Crystal	Space group	Theory	Largest long-lived d-shell local moment in the paramagnetic state [Bohr magnetons]	Maximum instantaneous local moment of a d shell [Bohr magnetons]
CoFe₈Pd₃	P2/m, No. 10	PBEsol+DMFT	2.293	2.631